Simulation summary

HSE06 with spin–orbit coupling run on orthorhombic Ca2ScGaS5 (space group Cmc21, #36), n-type carriers finished: Seebeck coefficient at 900 K (doping 1e+18 per cm³) = -595 μV/K, Seebeck coefficient at 900 K (doping 1e+19 per cm³) = -397 μV/K, Seebeck coefficient at 900 K (doping 1e+20 per cm³) = -206 μV/K, Seebeck coefficient at 900 K (doping 1e+21 per cm³) = -65 μV/K
HSE06 with spin–orbit coupling run on orthorhombic Sr4Bi2S (space group Cmce, #64), holes finished: Seebeck coefficient at 900 K (doping 1e+18 per cm³) = 207 μV/K, Seebeck coefficient at 900 K (doping 1e+19 per cm³) = 379 μV/K, Seebeck coefficient at 900 K (doping 1e+20 per cm³) = 212 μV/K, Seebeck coefficient at 900 K (doping 1e+21 per cm³) = 74 μV/K
HSE06 with spin–orbit coupling run on monoclinic lutetium titanate (space group C2/m, #12), n-type carriers (remark: The electrons are so heavy that they may hop rather than move in bands, which the calculation assumes) finished: Seebeck coefficient at 900 K (doping 1e+18 per cm³) = -871 μV/K, Seebeck coefficient at 900 K (doping 1e+19 per cm³) = -673 μV/K, Seebeck coefficient at 900 K (doping 1e+20 per cm³) = -474 μV/K, Seebeck coefficient at 900 K (doping 1e+21 per cm³) = -275 μV/K
HSE06 with spin–orbit coupling run on monoclinic strontium selenite (space group P21/m, #11), n-type carriers finished: Seebeck coefficient at 900 K (doping 1e+18 per cm³) = -762 μV/K, Seebeck coefficient at 900 K (doping 1e+19 per cm³) = -564 μV/K, Seebeck coefficient at 900 K (doping 1e+20 per cm³) = -367 μV/K, Seebeck coefficient at 900 K (doping 1e+21 per cm³) = -176 μV/K
HSE06 with spin–orbit coupling run on rucklidgeite (PbBi2Te4) (space group R-3m), electrons finished: Seebeck coefficient at 900 K (doping 1e+18 per cm³) = 33 μV/K, Seebeck coefficient at 900 K (doping 1e+20 per cm³) = -110 μV/K
HSE06 with spin–orbit coupling run on monoclinic Li2Nb4O11 (space group C2/c, #15), n-type carriers finished: Seebeck coefficient at 900 K (doping 1e+18 per cm³) = -741 μV/K, Seebeck coefficient at 900 K (doping 1e+19 per cm³) = -543 μV/K, Seebeck coefficient at 900 K (doping 1e+20 per cm³) = -345 μV/K, Seebeck coefficient at 900 K (doping 1e+21 per cm³) = -151 μV/K
r²SCAN with spin–orbit coupling run on BaSrBi2O6 (space group P21), electrons (remark: The undoped crystal's own electrons and holes change the coefficient by 10 μV/K or more up to 10¹⁸ per cm³ at 600 K and up to 10¹⁹ at 900 K, and the second set's often at heavier doping and lower temperature too. Those values hang on the gap, and on giving electrons and holes the same relaxation time. r2SCAN usually makes a gap too narrow. HSE06 gives these bands a gap of 1.00 eV) finished: Seebeck coefficient at 900 K (doping 1e+18 per cm³) = -186 μV/K, Seebeck coefficient at 900 K (doping 1e+19 per cm³) = -325 μV/K, Seebeck coefficient at 900 K (doping 1e+20 per cm³) = -213 μV/K, Seebeck coefficient at 900 K (doping 1e+21 per cm³) = -89 μV/K
r²SCAN with spin–orbit coupling run on trigonal Ba3Se2S (space group P-3m1, #164), holes finished: Seebeck coefficient at 900 K (doping 1e+18 per cm³) = 746 μV/K, Seebeck coefficient at 900 K (doping 1e+19 per cm³) = 548 μV/K, Seebeck coefficient at 900 K (doping 1e+20 per cm³) = 352 μV/K, Seebeck coefficient at 900 K (doping 1e+21 per cm³) = 173 μV/K
r²SCAN with spin–orbit coupling run on monoclinic Y2ZnTiO6 (space group P21/c, #14), n-type carriers finished: Seebeck coefficient at 900 K (doping 1e+18 per cm³) = -793 μV/K, Seebeck coefficient at 900 K (doping 1e+19 per cm³) = -594 μV/K, Seebeck coefficient at 900 K (doping 1e+20 per cm³) = -397 μV/K, Seebeck coefficient at 900 K (doping 1e+21 per cm³) = -210 μV/K
r²SCAN with spin–orbit coupling run on hexagonal Ba3Nb6Si4O26 (space group P-62m, #189), n-type carriers finished: Seebeck coefficient at 900 K (doping 1e+18 per cm³) = -710 μV/K, Seebeck coefficient at 900 K (doping 1e+19 per cm³) = -512 μV/K, Seebeck coefficient at 900 K (doping 1e+20 per cm³) = -313 μV/K, Seebeck coefficient at 900 K (doping 1e+21 per cm³) = -122 μV/K
HSE06 with spin–orbit coupling run on hexagonal lutetium scandate (space group P63/mmc, #194), n-type carriers finished: Seebeck coefficient at 900 K (doping 1e+18 per cm³) = -724 μV/K, Seebeck coefficient at 900 K (doping 1e+19 per cm³) = -525 μV/K, Seebeck coefficient at 900 K (doping 1e+20 per cm³) = -327 μV/K, Seebeck coefficient at 900 K (doping 1e+21 per cm³) = -132 μV/K
r²SCAN with spin–orbit coupling run on rhombohedral neodymium oxyfluoride, holes finished: Seebeck coefficient at 900 K (doping 1e+18 per cm³) = 799 μV/K, Seebeck coefficient at 900 K (doping 1e+19 per cm³) = 601 μV/K, Seebeck coefficient at 900 K (doping 1e+20 per cm³) = 402 μV/K, Seebeck coefficient at 900 K (doping 1e+21 per cm³) = 203 μV/K